DFT results

At the r²SCAN level, CeSc<sub>2</sub>In<sub>9</sub>(BO<sub>3</sub>)<sub>12</sub> (P3) shows a conventional cell volume of 639.0 Å³ and a number of formula units Z of 1.
At the r²SCAN level, Zr3TiO8 (Fmm2) shows a volume of the unit cell of 531.8 Å³ and a number of atoms in the cell of 48.
At the r²SCAN level, Mg<sub>2</sub>Pd<sub>5</sub>CdPb<sub>2</sub> (R3m) shows a cell volume (hexagonal axes) of 528.0 Å³ and a number of atoms in the cell of 30.
According to r²SCAN, Na<sub>2</sub>AgTl (Cmcm) has a cell volume of 410.1 Å³, a number of atoms in the cell of 16 and a volume per atom of 25.63 Å³.
According to LAK, Na<sub>2</sub>CdGe<sub>2</sub>Se<sub>6</sub> (Cc) has a volume of the unit cell (44 atoms) of 1264 Å³ and a volume per atom of 28.73 Å³.
According to BEEF-vdW, defect chalcopyrite ZnGa<sub>2</sub>S<sub>4</sub> has a unit cell volume of 305.4 Å³ and a number of atoms in the cell of 14.
At the MACE-MPA-0 (machine-learned potential) level, MgHgS2 (Pmc21) shows a unit-cell volume of 200.7 Å³ and a number of atoms in the cell of 8.
According to PET-OMat-S (machine-learned potential), Ba2Au5SbAs2 (P-4m2) has a unit-cell volume (10 atoms) of 260.4 Å³ and a volume per atom of 26.04 Å³.
At the r²SCAN level, Ta<sub>5</sub>Co (P2/m) shows a unit cell volume of 101.0 Å³, a number of formula units Z of 1 and a volume per atom of 16.83 Å³.
According to HSEsol, Ag<sub>8</sub>In<sub>8</sub>PTe<sub>7</sub>Se<sub>8</sub> (C2) has a volume of the unit cell of 1868 Å³ and a number of formula units Z of 2.
According to r²SCAN, MnFe4Si3 (Amm2) has a conventional cell volume of 371.2 Å³ and a number of atoms in the cell of 32.
According to r²SCAN+U, Ca<sub>12</sub>Co<sub>7</sub>ScO<sub>24</sub> (C2) has a volume of the conventional unit cell of 990.9 Å³ and a number of formula units Z of 2.
At the r²SCAN level, Mg<sub>2</sub>HfAsO<sub>6</sub> (R3) shows a volume of the conventional unit cell (hexagonal axes, 30 atoms) of 325.2 Å³.
At the r²SCAN level, Ba<sub>2</sub>Rh<sub>2</sub>Zn (R-3m) shows a unit-cell volume (hexagonal axes, 15 atoms) of 497.8 Å³.
At the r²SCAN+rVV10 level, orthorhombic perovskite SrSnO<sub>3</sub> (Pnma) shows a cell volume V (20 atoms) of 262.8 Å³ and a volume per atom of 13.14 Å³.
At the r²SCAN+D3(BJ) level, SnNbS2Se2 (P3m1) shows a unit cell volume (Z = 2) of 267.2 Å³.
At the r²SCAN+rVV10 level, MgZrBr4Cl2 (C2) shows a unit cell volume of 463.5 Å³ and a number of formula units Z of 2.
At the PET-OMat-S (machine-learned potential) level, Sn<sub>4</sub>Cd<sub>2</sub>Te<sub>5</sub>S (Cmmm) shows a unit cell volume of 738.0 Å³ and a number of atoms in the cell of 24.
At the HSE level, Sc2RuCu2 (I4/mmm) shows a volume of the conventional unit cell of 157.5 Å³, a number of formula units Z of 2 and a volume per atom of 15.75 Å³.
At the GGA-PBEsol level, NbSn (R-3m) shows a unit cell volume (hexagonal axes, 6 atoms) of 117.4 Å³ and a volume per atom of 19.57 Å³.
At the PET-OMat-S (machine-learned potential) level, InGaAlN3 (P3m1) shows a volume of the conventional unit cell (12 atoms) of 153.0 Å³.
According to r²SCAN-L, Si<sub>2</sub>CSn (Ama2) has a unit-cell volume of 277.1 Å³, a number of atoms in the cell of 16 and a volume per atom of 17.32 Å³.
At the r²SCAN level, Ca<sub>2</sub>TaN<sub>3</sub> (C2/c) shows a volume of the unit cell (Z = 4) of 367.7 Å³ and a volume per atom of 15.32 Å³.
According to BLYP, TlBiS<sub>2</sub> (R-3m) has a unit cell volume (hexagonal axes) of 360.2 Å³ and a number of formula units Z of 3.
At the PET-OMat-S (machine-learned potential) level, Ba<sub>2</sub>HfO<sub>4</sub> (I4/mmm) shows a conventional cell volume (Z = 2) of 239.4 Å³.
At the r²SCAN level, Ca<sub>9</sub>Sn<sub>3</sub>O<sub>2</sub> (P-3m1) shows a unit cell volume of 348.9 Å³ and a number of formula units Z of 1.
According to r²SCAN+SOC, MgSi (Pnma) has a conventional cell volume (Z = 4) of 151.0 Å³ and a volume per atom of 18.88 Å³.
At the r²SCAN level, PoO<sub>2</sub> (Fm-3m) shows a cell volume V of 162.1 Å³ and a number of formula units Z of 4.
According to GGA-PBEsol, PtLi (Pm-3m) has a unit cell volume (Z = 1) of 25.05 Å³.
According to MACE-MPA-0 (machine-learned potential), TaSi3C2Ge2 (P3m1) has a volume of the unit cell (Z = 1) of 128.0 Å³.
At the r²SCAN+rVV10 level, Nb2WSe6 (C2/m) shows a cell volume V (18 atoms) of 395.3 Å³.
According to r²SCAN+rVV10, C2H10Co2F4N2O6P2 (C2/c) has a volume of the unit cell (Z = 4) of 1080 Å³.